Simulation summary

r²SCAN+rVV10 predicts that Sr3Si4As (space group R-3m) has a median-to-maximum ratio of the plasma frequencies along the three principal axes of 1, a flat-surface solar absorptance of 63 %, a daylight transmittance at a film thickness of 10 nm of 39 %, a −ε$_1$/ε$_2$ at 633 nm of 0.00, an optical reflectivity at a wavelength of 633 nm of 35 % and a reflectance contrast between polarisations at 633 nm of 2 points.
r²SCAN+rVV10 predicts that In$_4$SnBi$_4$ (space group I4/m) has a median-to-maximum ratio of the plasma frequencies along the three principal axes of 0.95, a flat-surface solar absorptance of 19 %, a daylight transmittance at a film thickness of 200 nm of 0.00 %, a −ε$_1$/ε$_2$ at 555 nm of 1.33, an optical reflectivity at a wavelength of 555 nm of 80 % and a reflectance contrast between polarisations at 555 nm of 7 points.